Simulation summary

[r²SCAN+rVV10] Rb₃NaAu₂Bi₂ (Pm, No. 6): unit cell volume = 281.8 Å³, number of formula units Z = 1, volume per atom = 35.22 Å³